1. ordered Cd0.25Zn0.75Te (space group P-43m, No. 215): r²SCAN+rVV10 equilibrium volume at room temperature 29.91 Å^3/atom, ρ(300 K) 5.68 g/cm^3, static-lattice bulk modulus 50 GPa, 0 K bulk modulus 49 GPa, 300 K bulk modulus 48 GPa, constant-pressure heat capacity at room temperature 48.6 J/(mol K)